Simulation summary

Q: What does r2SCAN give for the (O$_{\mathrm{F}}$ + Na$_{\mathrm{Ca}}$) complex in CaF$_{2}$ (calcium fluoride) (Fm$\bar{3}$m, #225) (remark: the host may rearrange around Na_Ca–O_F(0))?
A: The charge-state transition level (0/−) referenced to the VBM is 1.79 eV.

Q: What does HSE06 give for Mg$_{\mathrm{i}}$ in rhombohedral GeTe (remark: further charges may be stable)?
A: The charge-state transition level (2+/+) referenced to the VBM is 0.73 eV, the charge-state transition level (2+/+) under the CBM is 0.00 eV, the charge-state transition level (+/0) referenced to the VBM is 0.73 eV and the charge-state transition level (+/0) under the CBM is 0.00 eV.

Task: estimate the r2SCAN with HSE06 band edges result for F$_{\mathrm{O}}$ in α-Ga$_{4}$GeO$_{8}$ (Wyckoff site 4i, x = 0.16, y = 0, z = 0.22).
Answer: charge-state transition level (+/0) referenced to the VBM 4.21 eV and charge-state transition level (+/0) under the CBM 0.04 eV

Q: What does HSE06 give for the (v$_{\mathrm{Al}}$ + Zr$_{\mathrm{Al}}$) complex in wurtzite AlN (P6$_{3}$mc, #186) (remark: at or just beyond a band edge in HSE06)?
A: The charge-state transition level (2−/3−) referenced to the VBM is 5.87 eV and the charge-state transition level (2−/3−) under the CBM is -0.27 eV.

Q: What does r2SCAN with HSE06 band edges give for O vacancy in Al4B6O15 (R3) (site 9b at 0.07 0.68 0.26) (remark: further charges may be stable)?
A: The charge-state transition level (2+/+) referenced to the VBM is 3.33 eV, the charge-state transition level (2+/+) under the CBM is 4.43 eV, the charge-state transition level (+/0) referenced to the VBM is 3.41 eV, the charge-state transition level (+/0) under the CBM is 4.35 eV, the charge-state transition level (0/2−) referenced to the VBM is 6.98 eV and the charge-state transition level (0/2−) under the CBM is 0.78 eV.

Task: estimate the DD-RSH-CAM result for In$_{\mathrm{Sn}}$ in SnO (tin oxide) (Pmn2$_{1}$, #31).
Answer: charge-state transition level (+/0) referenced to the VBM 0.44 eV, charge-state transition level (+/0) under the CBM 1.97 eV, charge-state transition level (0/−) referenced to the VBM 1.13 eV and charge-state transition level (0/−) under the CBM 1.29 eV

Task: estimate the HSE06 result for Ni$_{\mathrm{Mg}}$ in Mg$_{3}$Al$_{14}$O$_{24}$ (magnesium aluminum oxide) (Cm, #8) (Wyckoff position 2a (0.17, 0, 0.42)).
Answer: charge-state transition level (+/0) referenced to the VBM 1.31 eV, charge-state transition level (+/0) under the CBM 5.12 eV, charge-state transition level (0/−) referenced to the VBM 5.04 eV and charge-state transition level (0/−) under the CBM 1.39 eV

Task: estimate the r2SCAN result for Ga$_{\mathrm{Si}}$ in a-SiN$_{1.333}$ (site-averaged) (remark: the same calculation in HSE06 failed its lab check in oxides; a learned potential made the glass).
Answer: charge-state transition level (0/−) referenced to the VBM 0.22 eV, charge-state transition level (−/2−) referenced to the VBM 2.58 eV, charge-state transition level (2−/3−) referenced to the VBM 3.10 eV and charge-state transition level (−/3−) referenced to the VBM 2.84 eV

Q: What does r2SCAN give for Ga on Si's site next to interstitial Na in α-quartz SiO2 (P3221) (remark: the host may rearrange around Ga_Si–Na_i(-2); Ga_Si–Na_i(-2) may not be converged; some electrons of Ga_Si–Na_i(-2) may be the host's own)?
A: The charge-state transition level (0/2−) referenced to the VBM is 6.25 eV.

Q: What does HSE06 give for v$_{\mathrm{B}}$ in B3 Ca5 F1 O9 (Cm, #8) (remark: further charges may be stable)?
A: The charge-state transition level (2+/+) referenced to the VBM is 0.55 eV, the charge-state transition level (2+/+) under the CBM is 5.49 eV, the charge-state transition level (+/−) referenced to the VBM is 2.14 eV, the charge-state transition level (+/−) under the CBM is 3.90 eV, the charge-state transition level (−/3−) referenced to the VBM is 4.02 eV and the charge-state transition level (−/3−) under the CBM is 2.02 eV.

Task: estimate the r2SCAN+rVV10 with HSE06 band edges result for v$_{\mathrm{Sc}}$ in S2 Sc2 Te1 (Immm, #71) (remark: further charges may be stable).
Answer: charge-state transition level (+/2−) referenced to the VBM 0.38 eV, charge-state transition level (+/2−) under the CBM 1.14 eV, charge-state transition level (2−/3−) referenced to the VBM 0.44 eV and charge-state transition level (2−/3−) under the CBM 1.08 eV

Task: estimate the r2SCAN with HSE06 band edges result for P on Si's site in Si2ON2 (Cmc21).
Answer: charge-state transition level (+/−) referenced to the VBM 4.70 eV and charge-state transition level (+/−) under the CBM 1.91 eV